Computed values

Hf2SnO (Cc, No. 9) was studied in r²SCAN, where its cell volume (Z = 4) equals 291.1 Å³.

Na3SeF (Pm-3m, No. 221) was studied in HSE06, where its cell volume V (5 atoms) equals 91.00 Å³.

LiAlV2O4 (P2/m, No. 10) was studied in r2SCAN+U, where its unit cell volume (8 atoms) equals 71.20 Å³ and its volume per atom equals 8.900 Å³.

BaSrSn2Te4 (P2/m, No. 10) was studied in mBEEF, where its cell volume equals 296.4 Å³ and its number of formula units Z equals 1.

ThRuP (Pnma) was studied in r²SCAN, where its unit-cell volume equals 228.7 Å³ and its number of atoms in the cell equals 12.

Ca2MgPt4Ge3 (P-4m2, No. 115) was studied in r²SCAN, where its unit cell volume equals 188.7 Å³, its number of formula units Z equals 1 and its volume per atom equals 18.87 Å³.

Within PBE, LiZnAlF6 (P-31c, No. 163) is found to have a cell volume (Z = 2) of 189.5 Å³.

Within MACE-MPA-0 (machine-learned potential), TaRh (Cmcm, No. 63) is found to have a unit-cell volume (8 atoms) of 129.2 Å³ and a volume per atom of 16.15 Å³.

Within SevenNet-0 (machine-learned potential), Ge4Si (C2/m, No. 12) is found to have a unit cell volume (20 atoms) of 456.4 Å³.

Within MACE-MPA-0 (machine-learned potential), B3SbP4 (P-4m2, No. 115) is found to have a conventional cell volume of 119.2 Å³ and a number of formula units Z of 1.

Within revTPSS, CsYRuH6 (F-43m, No. 216) is found to have a volume of the conventional unit cell (Z = 4) of 451.9 Å³.

Within optB88-vdW, SiSe2 (Cc, No. 9) is found to have a cell volume V (24 atoms) of 661.1 Å³ and a volume per atom of 27.55 Å³.

CuScO2 (P-6m2, No. 187) was studied in PBEsol, where its unit-cell volume (4 atoms) equals 48.15 Å³ and its volume per atom equals 12.04 Å³.

Within PBEsol+D3, gray antimony (Sb) is found to have a unit cell volume (hexagonal axes, 6 atoms) of 174.3 Å³.

Within r²SCAN, Zr3Ti3MoSb2 (P-62m) is found to have a volume of the unit cell (Z = 1) of 181.3 Å³.

CdMgSSe (P3m1, No. 156) was studied in MACE-MPA-0 (machine-learned potential), where its volume of the unit cell equals 320.8 Å³ and its number of atoms in the cell equals 12.

Within PBEsol, berlinite-type BPO4 is found to have a volume of the unit cell (18 atoms) of 174.4 Å³ and a volume per atom of 9.686 Å³.

Within OFR2, NbWAl (Imma, No. 74) is found to have a cell volume (12 atoms) of 195.8 Å³.

Within r²SCAN, AcRuSi (P4/nmm, No. 129) is found to have a unit cell volume of 143.0 Å³, a number of formula units Z of 2 and a volume per atom of 23.83 Å³.

Within PET-MAD-S 1.6 (machine-learned potential), Al7Bi3As2Sb2 (R3m, No. 160) is found to have a volume of the conventional unit cell (hexagonal axes) of 1206 Å³, a number of formula units Z of 3 and a volume per atom of 28.72 Å³.

CsCl-type YZn was studied in BLYP, where its unit-cell volume (Z = 1) equals 47.25 Å³.

Pd5As3 (P2_1/m, No. 11) was studied in r2SCAN+rVV10, where its unit cell volume equals 517.4 Å³, its number of atoms in the cell equals 32 and its volume per atom equals 16.17 Å³.

TaFe2Rh (P4/mmm, No. 123) was studied in r²SCAN, where its unit cell volume (Z = 1) equals 54.36 Å³.

Cr2Al3Si (Fd-3m, No. 227) was studied in PBE, where its volume of the unit cell (96 atoms) equals 1372 Å³.

cubic GeS (Fm-3m, No. 225) was studied in PBEsol, where its unit cell volume equals 151.9 Å³ and its number of atoms in the cell equals 8.

Within r²SCAN, Mg2Ni (Fm-3m, No. 225) is found to have a volume of the unit cell of 225.3 Å³, a number of atoms in the cell of 12 and a volume per atom of 18.78 Å³.

Sr2LaBiO6 (R-3, No. 148) was studied in r2SCAN+rVV10, where its cell volume (hexagonal axes) equals 479.5 Å³, its number of atoms in the cell equals 30 and its volume per atom equals 15.98 Å³.

Within PET-OMat-S (machine-learned potential), WSi5C6 (C222, No. 21) is found to have a unit cell volume (Z = 2) of 264.1 Å³ and a volume per atom of 11.00 Å³.

Within SevenNet-l3i5 (machine-learned potential), LaNi2B2C (I4/mmm, No. 139) is found to have a unit cell volume (12 atoms) of 140.7 Å³.

MgIr3P2 (C2/m) was studied in r²SCAN, where its unit cell volume equals 544.0 Å³, its number of formula units Z equals 6 and its volume per atom equals 15.11 Å³.

Nb8Rh (I4/mmm, No. 139) was studied in PBEsol, where its cell volume V equals 306.2 Å³, its number of atoms in the cell equals 18 and its volume per atom equals 17.01 Å³.

V3Pd4 (P6/mmm, No. 191) was studied in r²SCAN, where its volume of the unit cell equals 98.49 Å³ and its number of formula units Z equals 1.